DFT results

SrCa(O2)2 [C2], holes by r²SCAN+SOC -> highest power factor over relaxation time (300 K) 9.5 ×10¹⁰ W/(m K² s), highest power factor over relaxation time (600 K) 25 ×10¹⁰ W/(m K² s), highest power factor over relaxation time (900 K) 32 ×10¹⁰ W/(m K² s)
amorphous TeO2, N on O's site by hybrid DFT (HSE06) (remark: this method failed its lab check; a learned potential made the glass) -> standard deviation over sites of the transition level above valence band (+1/0) 0.11 eV, standard deviation over sites of the transition level above valence band (0/-1) 0.21 eV, standard deviation over sites of the transition level above valence band (+1/-1) 0.14 eV